tetragonal AgAl3As2Te2 [P-4m2] by r2SCAN+rVV10 => K/μ 2.50, longitudinal wave velocity 4.50 km s⁻¹, vt 2.30 km s⁻¹, average elastic wave velocity vm 2.58 km s⁻¹, Debye temperature 258 K, minimum lattice contribution to the thermal conductivity 0.57 W/mK
CrV2O5 [Cc] by r2SCAN+U => K/μ 2.18, longitudinal wave velocity 8.50 km s⁻¹, vt 4.54 km s⁻¹, average elastic wave velocity vm 5.07 km s⁻¹, Debye temperature 697 K, minimum lattice contribution to the thermal conductivity 2.1 W/mK
tetragonal Ba2GaGe3In4 [P-4m2] by DFT (r2SCAN) (remark: metallic, and in good metals electrons carry most of the heat) => K/μ 4.42, longitudinal wave velocity 3.12 km s⁻¹, vt 1.30 km s⁻¹, average elastic wave velocity vm 1.47 km s⁻¹, Debye temperature 146 K, minimum lattice contribution to the thermal conductivity 0.35 W/mK
tetragonal AuNbPdTi [P4mm] by DFT (r2SCAN) (remark: metallic, and in good metals electrons carry most of the heat) => K/μ 2.45, longitudinal wave velocity 4.98 km s⁻¹, vt 2.56 km s⁻¹, average elastic wave velocity vm 2.87 km s⁻¹, Debye temperature 335 K, minimum lattice contribution to the thermal conductivity 0.86 W/mK
tetragonal La5Sb4Sn [I4/m] by r2SCAN+rVV10 (remark: metallic, and in good metals electrons carry most of the heat) => K/μ 2.10, longitudinal wave velocity 3.82 km s⁻¹, vt 2.06 km s⁻¹, average elastic wave velocity vm 2.30 km s⁻¹, Debye temperature 210 K, minimum lattice contribution to the thermal conductivity 0.41 W/mK
tetragonal MgNiY2 [P4/mmm] by DFT (r2SCAN) (remark: metallic, and in good metals electrons carry most of the heat) => K/μ 2.09, longitudinal wave velocity 4.45 km s⁻¹, vt 2.40 km s⁻¹, average elastic wave velocity vm 2.68 km s⁻¹, Debye temperature 279 K, minimum lattice contribution to the thermal conductivity 0.63 W/mK
orthorhombic AsGaY2 [Cmcm] by DFT (r2SCAN) (remark: metallic, and in good metals electrons carry most of the heat) => K/μ 1.52, longitudinal wave velocity 5.07 km s⁻¹, vt 3.01 km s⁻¹, average elastic wave velocity vm 3.33 km s⁻¹, Debye temperature 341 K, minimum lattice contribution to the thermal conductivity 0.73 W/mK
La5Si3N9 [Cmce] by DFT (r2SCAN) => K/μ 1.81, longitudinal wave velocity 6.38 km s⁻¹, vt 3.60 km s⁻¹, average elastic wave velocity vm 4.00 km s⁻¹, Debye temperature 490 K, minimum lattice contribution to the thermal conductivity 1.3 W/mK
tetragonal LaMo4Na5O16 [I41/a] by DFT (r2SCAN) => K/μ 2.44, longitudinal wave velocity 4.54 km s⁻¹, vt 2.34 km s⁻¹, average elastic wave velocity vm 2.62 km s⁻¹, Debye temperature 317 K, minimum lattice contribution to the thermal conductivity 0.85 W/mK
trigonal Au2BaCaGe2 [P-3m1] by DFT (r2SCAN) (remark: metallic, and in good metals electrons carry most of the heat) => K/μ 1.88, longitudinal wave velocity 3.60 km s⁻¹, vt 2.01 km s⁻¹, average elastic wave velocity vm 2.23 km s⁻¹, Debye temperature 230 K, minimum lattice contribution to the thermal conductivity 0.51 W/mK
orthorhombic B4Ba2Ir5 [Fmmm] by DFT (r2SCAN) (remark: metallic, and in good metals electrons carry most of the heat) => K/μ 1.80, longitudinal wave velocity 4.96 km s⁻¹, vt 2.80 km s⁻¹, average elastic wave velocity vm 3.11 km s⁻¹, Debye temperature 374 K, minimum lattice contribution to the thermal conductivity 0.96 W/mK
orthorhombic CTa2 [Pbcn] by DFT (r2SCAN) (remark: metallic, and in good metals electrons carry most of the heat) => K/μ 1.93, longitudinal wave velocity 5.63 km s⁻¹, vt 3.11 km s⁻¹, average elastic wave velocity vm 3.47 km s⁻¹, Debye temperature 431 K, minimum lattice contribution to the thermal conductivity 1.1 W/mK
hexagonal BGe2Zr6 [P-62m] by DFT (r2SCAN) (remark: metallic, and in good metals electrons carry most of the heat) => K/μ 1.58, longitudinal wave velocity 5.95 km s⁻¹, vt 3.49 km s⁻¹, average elastic wave velocity vm 3.87 km s⁻¹, Debye temperature 431 K, minimum lattice contribution to the thermal conductivity 1.0 W/mK
monoclinic Ag2Ni4Si7 [C2/m] by DFT (r2SCAN) (remark: metallic, and in good metals electrons carry most of the heat) => K/μ 2.06, longitudinal wave velocity 6.50 km s⁻¹, vt 3.53 km s⁻¹, average elastic wave velocity vm 3.94 km s⁻¹, Debye temperature 488 K, minimum lattice contribution to the thermal conductivity 1.3 W/mK
orthorhombic InS4Sb [Imma] by DFT (r2SCAN) => K/μ 1.63, longitudinal wave velocity 4.22 km s⁻¹, vt 2.45 km s⁻¹, average elastic wave velocity vm 2.72 km s⁻¹, Debye temperature 280 K, minimum lattice contribution to the thermal conductivity 0.61 W/mK
monoclinic InMg6Zn5 [P2/m] by DFT (r2SCAN) (remark: metallic, and in good metals electrons carry most of the heat) => K/μ 3.00, longitudinal wave velocity 4.21 km s⁻¹, vt 2.02 km s⁻¹, average elastic wave velocity vm 2.27 km s⁻¹, Debye temperature 257 K, minimum lattice contribution to the thermal conductivity 0.66 W/mK